First-principles data

LiScSn2O6 [R3], +1.2% uniaxial strain along [0001] by r²SCAN → atomic volume 11.5 Å³ per atom
TiSi deposited on ZnTe (001) by r²SCAN → interfacial energy 0.919 J m-2
BaMgPH [P3m1] by HSE06 → a-axis length 4.406 Å, c lattice constant 5.016 Å, calculated density 3.813 g/cc, average nearest-neighbor distance ⟨dNN⟩ 2.255 Å, mean interatomic distance between barium and its 3 nearest neighbouring atoms 2.579 Å
Ti4NiC2 [Cmcm] by r²SCAN → unscreened free-carrier plasma energy ħω_p 3.15 eV, lowest principal unscreened plasma frequency 1.59 eV, position of the lowest plasmon resonance 18.32 eV, solar absorptance of an opaque sample 46 %, T_lum (film thickness 10 nm) 29 %, energy width ΔE of the hyperbolic window 0.00 eV
Cs2CaCrI6 [C2/m] by HSE06 → theoretical Eg (direct) 2.45 eV, theoretical band gap with SOC 2.33 eV
LuCuIn [P-62m] by r²SCAN (remark: metallic, and in good metals electrons carry most of the heat) → electronic thermal conductivity LσT at 300 K (Wiedemann–Franz) 34 W/(m·K), Pugh's ratio B/G 1.87, longitudinal wave velocity 3.95 km/s, transverse speed of sound 2.20 km/s, mean sound speed 2.45 km/s, Debye temperature TD 270 K, minimum lattice thermal conductivity 0.63 W/(m·K)
LaRh2ZnSi(001) [P4/nmm], outermost layer 2 Zn, subsurface Rh and, on the other side, outermost layer Rh, subsurface La by r²SCAN → average surface formation energy 1.32 J m-2, mean tensile surface stress τ (in-plane average) 1.2 N/m
VCr3 [Fm-3m] by r2SCAN+SOC → V orbital magnetic moment (spin quantization axis along a) -0.021 μB
NiPt8Au2 [C2/m] by r²SCAN → magnetic moment 0.22 μB per atom
Cu2ZnBr4 [P-42m] by HSE06 → theoretical minimum direct band gap 2.771 eV
ZnGaON [Pmc21] by HSE06 → theoretical Eg (direct) 2.67 eV, theoretical band gap with SOC 2.66 eV
NiInGa [F-43m] by r²SCAN → intensity reflection coefficient at 450 nm 63 %, intensity reflection coefficient at 550 nm 45 %, intensity reflection coefficient at 633 nm 52 %, intensity reflection coefficient at 650 nm 54 %